Computed values

- Ba2S6TiV (P-3m1): DFT-r2SCAN main component Vzz of the EFG tensor at S 3.34 ×10²¹ V/m², ηQ(S) 0.51, magnitude of CQ(S) 5.61 MHz, highest NQR transition frequency for S 2.92 MHz
- Ca3PtSn5 (P-62m): DFT-r2SCAN density of electronic states at εF 0.37 per eV per atom
- Ruddlesden-Popper Sr2TiO4 (I4/mmm): HSE06+BSE lowest direct exciton binding energy 0.511 eV, lowest optically allowed excitonic transition energy 3.160 eV, n(589 nm) with excitonic effects 2.246
- CoO10P2V2 (P21/c), at T = 300 K: r2SCAN+U κL along a 4.9 W m-1 K-1, lattice thermal conductivity along the b axis 4.7 W m-1 K-1, c-axis phonon thermal conductivity kph 3.6 W m-1 K-1